Calculated properties

Ce3NbO7 (Cmcm, #63) was studied in r2SCAN+U shifted to the HSE06 gap, where its calculated optical absorption onset relative to E_g equals 0.02 eV, its direct absorption onset at α = 10 μm⁻¹ equals 5.48 eV, its absorption coefficient at 589 nm from direct transitions equals 1.4 per μm and its ideal solar cell efficiency for a 0.5 μm thick absorber with direct absorption only equals 17.9 %.
stannite copper zinc tin sulphide was studied in r2SCAN shifted to the HSE06 gap, where its calculated optical absorption onset relative to E_g equals 0.02 eV, its direct absorption onset at α = 10 μm⁻¹ equals 2.14 eV, its absorption coefficient at 589 nm from direct transitions equals 9.2 per μm and its ideal solar cell efficiency for a 0.5 μm thick absorber with direct absorption only equals 32.4 %.